DFT results

PBE+D3(BJ) run on Sb4Se3Te2S (Cm) finished: Sb4Se3Te3–Sb4Se3S3 mixing energy (P-1 endmembers as reference) = 7.139 meV per atom